First-principles data

With MACE-MPA-0 (machine-learned potential), we obtain for CaTiFe₄ (F4̄3m, cubic) a cell volume V of 349.4 Å³ and a number of formula units Z of 4.
Calculations on MnFePtNi (Pmmm) with MACE-MPA-0 (machine-learned potential) yield a cell volume V of 52.46 Å³ and a number of atoms in the cell of 4.
With PBE+D3(BJ), we obtain for SbNbP₂Cl₂ (P6̄m2, hexagonal) a cell volume V of 119.5 Å³ and a number of atoms in the cell of 6.
With MACE-MPA-0 (machine-learned potential), we obtain for SrPd₂AsSb (I4mm, tetragonal) a cell volume V of 222.7 Å³ and a number of formula units Z of 2.
Calculations on TaNb₅ (F4̄3m, cubic) with GGA-PBEsol yield a cell volume V of 435.5 Å³ and a number of atoms in the cell of 24.
Calculations on MgZrIrGa (F-43m) with r2SCAN meta-GGA yield a cell volume V (Z = 4) of 262.4 Å³.
With r2SCAN meta-GGA, we obtain for Ag₃CuCl₈ (R3̄m, rhombohedral) a cell volume V (hexagonal axes, Z = 3) of 766.5 Å³ and a volume per atom of 21.29 Å³.
Calculations on TaSi₂ (I4/mmm, tetragonal) with rMS-RPBEl yield a cell volume V of 87.27 Å³, a number of formula units Z of 2 and a volume per atom of 14.55 Å³.
Calculations on Sr3Sc2O6 (I4/mmm) with r²SCAN+rVV10 yield a cell volume V of 326.9 Å³, a number of formula units Z of 2 and a volume per atom of 14.86 Å³.
Calculations on CaFe₅As₃ (P2₁/m, monoclinic) with r2SCAN meta-GGA yield a cell volume V (18 atoms) of 272.7 Å³.
With GGA-PBEsol, we obtain for Sn₃S (Pmm2, orthorhombic) a cell volume V (4 atoms) of 104.0 Å³.
With r²SCAN+SOC, we obtain for LaCuGa₆ (P4/mmm, tetragonal) a cell volume V of 148.4 Å³ and a number of atoms in the cell of 8.
With r²SCAN+rVV10, we obtain for RbTlAu2Br6 (P21/m) a cell volume V of 637.0 Å³ and a number of atoms in the cell of 20.
Calculations on Ti₃Mo₂S₂ (Imm2, orthorhombic) with r2SCAN meta-GGA yield a cell volume V (14 atoms) of 215.3 Å³.
With PET-OMat-S (machine-learned potential), we obtain for Ni₂InAs (Pmn2₁, orthorhombic) a cell volume V (8 atoms) of 122.4 Å³.
With r2SCAN meta-GGA, we obtain for NiPt (R3̄m, rhombohedral) a cell volume V (hexagonal axes, 6 atoms) of 80.28 Å³.